r²SCAN+U gives orthorhombic barium nickel oxide BaNiO₂ (Cmcm, #63) an electron Frohlich coupling of 5.13, an electron polaron binding of 146 meV, a hole Frohlich coupling of 6.20 and a mean longitudinal polar phonon of 26 meV. r²SCAN+rVV10 and r²SCAN gives MgCdZn2Se4 (I-42m) an electron Frohlich coupling of 0.480, an electron polaron binding of 15 meV, an electron polaron mass of 0.16 m_e, a hole Frohlich coupling of 1.06, a hole polaron binding of 33 meV and a mean longitudinal polar phonon of 30 meV. r²SCAN gives CaY2Ge4O12 (Cmme) an electron Frohlich coupling of 2.42, an electron polaron binding of 140 meV, an electron polaron mass of 0.72 m_e and a mean longitudinal polar phonon of 56 meV. r²SCAN gives monoclinic caesium carbonate (Cs₂CO₃) (P2₁/c, #14) an electron Frohlich coupling of 5.12, an electron polaron binding of 143 meV, an electron polaron mass of 2.3 m_e, a hole Frohlich coupling of 29.1 and a mean longitudinal polar phonon of 26 meV. r²SCAN gives Lu(SeO3)F (P21/m) an electron Frohlich coupling of 4.84, an electron polaron binding of 265 meV, a hole Frohlich coupling of 6.69 and a mean longitudinal polar phonon of 51 meV. r²SCAN+rVV10 and r²SCAN gives tetragonal Ba₂Ca₂As₂O (I4/mmm, #139) an electron Frohlich coupling of 1.02, an electron polaron binding of 29 meV, an electron polaron mass of 0.29 m_e, a hole Frohlich coupling of 1.22, a hole polaron binding of 35 meV and a hole polaron mass of 0.44 m_e. r²SCAN predicts that rhombohedral BaMg₂(PO₄)₂ (R3̄, #148) has an electron Frohlich coupling of 2.95, an electron polaron binding of 159 meV, an electron polaron mass of 0.82 m_e, a hole Frohlich coupling of 7.85 and a mean longitudinal polar phonon of 52 meV. r²SCAN predicts that monoclinic barium magnesium aluminum nitride BaMg₂Al₂N₄ (Cm, #8) has an electron Frohlich coupling of 1.82, an electron polaron binding of 116 meV, an electron polaron mass of 1.1 m_e, a hole Frohlich coupling of 2.30, a hole polaron binding of 146 meV and a hole polaron mass of 2.2 m_e.